Calculated properties

According to r²SCAN, Ag9Cr2Ti (P4/mmm, no. 123) has a cell volume V (Z = 1) of 207.5 Å³. At the HSE06 level, CuAu3 (I4/mmm, no. 139) shows a unit cell volume (Z = 2) of 130.5 Å³. At the r²SCAN+U level, CoMg3O4 (I-43m, no. 217) shows a unit-cell volume (Z = 8) of 601.0 Å³. At the SevenNet-0 (machine-learned potential) level, GeSi3O8 (P2/m, no. 10) shows a volume of the conventional unit cell of 101.3 Å³, a number of formula units Z of 1 and a volume per atom of 8.444 Å³. According to r²SCAN+rVV10, ScPdCu2Ni2 (Imm2) has a unit cell volume (Z = 2) of 153.8 Å³. According to r²SCAN, Sn2ZnCdLi4 (P-4m2, no. 115) has a unit-cell volume (8 atoms) of 144.8 Å³ and a volume per atom of 18.10 Å³. At the PBEsol level, MgZn2Te3 (Imm2) shows a cell volume of 356.8 Å³, a number of formula units Z of 2 and a volume per atom of 29.73 Å³. According to PET-OMat-S (machine-learned potential), cubic Ca2Si has a volume of the unit cell of 367.7 Å³ and a number of formula units Z of 4. At the r²SCAN level, MoWGeSi3 (Amm2, no. 38) shows a volume of the unit cell of 165.6 Å³, a number of formula units Z of 2 and a volume per atom of 13.80 Å³. According to PBEsol, InGa3Al2N6 (C222) has a unit cell volume of 280.2 Å³ and a number of formula units Z of 2. At the CHGNet 0.3.0 (machine-learned potential) level, SbO2F (P4/mmm) shows a unit cell volume of 61.77 Å³ and a number of formula units Z of 1. According to PBEsol, Tl2Li2STe2Se (C2, no. 5) has a conventional cell volume (16 atoms) of 459.1 Å³. According to r²SCAN, AuK3RbICl2 (Pm, no. 6) has a unit cell volume (8 atoms) of 297.7 Å³. According to r²SCAN, cubic perovskite CsCdBr3 (Pm-3m) has a unit cell volume (Z = 1) of 170.5 Å³ and a volume per atom of 34.11 Å³. According to PBEsol, Zn3MgCsAs3 (Pmm2, no. 25) has a cell volume V of 186.5 Å³, a number of atoms in the cell of 8 and a volume per atom of 23.32 Å³. At the r²SCAN level, Ni2Re3V (P-62m, no. 189) shows a unit cell volume of 78.90 Å³ and a number of formula units Z of 1. At the LDA level, HgF (I4/mmm, no. 139) shows a cell volume V (8 atoms) of 136.2 Å³ and a volume per atom of 17.03 Å³. According to r²SCAN+rVV10, SnTe (P63mc) has a cell volume (8 atoms) of 270.1 Å³ and a volume per atom of 33.76 Å³. According to LDA, MnNa2Ge2Se6 (I4/mcm, no. 140) has a cell volume V (Z = 4) of 1045 Å³. According to SevenNet-l3i5 (machine-learned potential), Y2NBr3 (Ibam, no. 72) has a volume of the unit cell of 599.6 Å³ and a number of atoms in the cell of 24. At the r²SCAN+D4 level, calomel (HgCl) shows a unit-cell volume (8 atoms) of 220.2 Å³ and a volume per atom of 27.53 Å³. According to r²SCAN, WTiCN (P4/mmm, no. 123) has a cell volume (Z = 1) of 39.95 Å³ and a volume per atom of 9.987 Å³. According to r²SCAN+rVV10, Ga2Ag2TeSe3 (C2, no. 5) has a conventional cell volume of 413.9 Å³ and a number of formula units Z of 2. According to PBEsol, SnCoAg2 (F-43m, no. 216) has a unit-cell volume of 256.5 Å³, a number of atoms in the cell of 16 and a volume per atom of 16.03 Å³. According to r²SCAN+U+rVV10, UFeBr6 (C2/m, no. 12) has a volume of the conventional unit cell of 490.9 Å³ and a number of atoms in the cell of 16. According to PET-OMAD-S (machine-learned potential), Pd3B (P6322, no. 182) has a volume of the unit cell of 103.8 Å³ and a number of atoms in the cell of 8. At the PET-OMat-S (machine-learned potential) level, RuTi6Te2 (P-62m, no. 189) shows a unit cell volume (Z = 1) of 162.1 Å³. According to r²SCAN, AgLiO2 (I4122, no. 98) has a volume of the conventional unit cell of 185.4 Å³, a number of atoms in the cell of 16 and a volume per atom of 11.59 Å³. At the r²SCAN level, LiLu2TaO6 (P21/c) shows a cell volume (20 atoms) of 232.1 Å³. At the PBEsol level, RbC8 (P6/mmm, no. 191) shows a unit cell volume (Z = 1) of 118.5 Å³. According to PBEsol, rock-salt GeSe (Fm-3m, no. 225) has a unit cell volume (Z = 4) of 171.4 Å³. At the HSE06 level, WHo6O12 (R-3, no. 148) shows a volume of the unit cell (hexagonal axes, Z = 3) of 754.1 Å³.